Within r2SCAN+U, orthorhombic Sr(VO)₂(PO₄)₂ (Fdd2, #43) is found to have a field gradient Vzz (Sr) of 6.31 ×10²¹ V/m², a field gradient's asymmetry (Sr) of 0.69, a quadrupole coupling size (Sr) of 46.6 MHz, a highest NQR line (Sr) of 7.45 MHz, a field gradient Vzz (V) of 2.38 ×10²¹ V/m² and a field gradient's asymmetry (V) of 0.36.

Within r2SCAN, hexagonal La₇Rh₃ (P6₃mc, #186) is found to have a field gradient Vzz (Rh) of -10.8 ×10²¹ V/m² and a field gradient's asymmetry (Rh) of 0.77.

orthorhombic Ba₂Pd₅As₃ (Ibam, #72) was studied in r2SCAN, where its field gradient Vzz (Ba) equals -3.90 ×10²¹ V/m², its field gradient's asymmetry (Ba) equals 0.24, its quadrupole coupling size (Ba) equals 22.3 MHz and its highest NQR line (Ba) equals 11.2 MHz.

monoclinic AgAu₂Sn₆ (C2/m, #12) was studied in r2SCAN, where its field gradient Vzz (Ag) equals 9.85 ×10²¹ V/m² and its field gradient's asymmetry (Ag) equals 0.26.

tetragonal SrMg₂Cu₄ (I4/mcm, #140) was studied in r2SCAN, where its field gradient Vzz (Sr) equals 7.93 ×10²¹ V/m², its field gradient's asymmetry (Sr) equals 0.00, its quadrupole coupling size (Sr) equals 58.5 MHz, its highest NQR line (Sr) equals 9.75 MHz, its field gradient Vzz (Mg) equals 1.41 ×10²¹ V/m² and its field gradient's asymmetry (Mg) equals 0.59.

NaLiInF5 (C2/c) was studied in r2SCAN, where its field gradient Vzz (Na) equals 1.61 ×10²¹ V/m², its field gradient's asymmetry (Na) equals 0.40, its quadrupole coupling size (Na) equals 4.05 MHz, its highest NQR line (Na) equals 2.08 MHz, its field gradient Vzz (Li) equals 0.052 ×10²¹ V/m² and its field gradient's asymmetry (Li) equals 0.64.

orthorhombic AgZn₂Al (Pmm2, #25) was studied in r2SCAN, where its field gradient Vzz (Ag) equals 1.58 ×10²¹ V/m², its field gradient's asymmetry (Ag) equals 0.09, its field gradient Vzz (Al) equals -0.14 ×10²¹ V/m², its field gradient's asymmetry (Al) equals 0.61, its quadrupole coupling size (Al) equals 0.489 MHz and its highest NQR line (Al) equals 0.138 MHz.

Within r2SCAN, orthorhombic Sc₂IrGa₆ (Cmmm, #65) is found to have a field gradient Vzz (Sc) of -2.66 ×10²¹ V/m², a field gradient's asymmetry (Sc) of 0.32, a quadrupole coupling size (Sc) of 14.1 MHz and a highest NQR line (Sc) of 3.00 MHz.

K3Ce2AcSe6 (C2/m) was studied in r2SCAN+rVV10, where its field gradient Vzz (Ac) equals 12.2 ×10²¹ V/m² and its field gradient's asymmetry (Ac) equals 0.03.

tetragonal SrIrBN (P4/nmm, #129) was studied in r2SCAN, where its field gradient Vzz (Sr) equals 2.35 ×10²¹ V/m², its field gradient's asymmetry (Sr) equals 0.00, its quadrupole coupling size (Sr) equals 17.4 MHz, its highest NQR line (Sr) equals 2.89 MHz and its field gradient's asymmetry (B) equals 0.00.

Within r2SCAN+U, monoclinic Ca₂FeTaO₆ (P2₁/c, #14) is found to have a field gradient Vzz (Ca) of -2.20 ×10²¹ V/m², a field gradient's asymmetry (Ca) of 0.16, a quadrupole coupling size (Ca) of 2.17 MHz, a highest NQR line (Ca) of 0.463 MHz, a field gradient Vzz (Fe) of -0.75 ×10²¹ V/m² and a field gradient's asymmetry (Fe) of 0.39.

cubic KAg₃TiS₄ (P4̄3m, #215) was studied in r2SCAN+rVV10, where its field gradient Vzz (K) equals 0.00 ×10²¹ V/m², its field gradient Vzz (Ag) equals -4.73 ×10²¹ V/m², its field gradient's asymmetry (Ag) equals 0.00, its field gradient Vzz (Ti) equals 0.00 ×10²¹ V/m², its field gradient Vzz (S) equals -4.23 ×10²¹ V/m² and its field gradient's asymmetry (S) equals 0.00.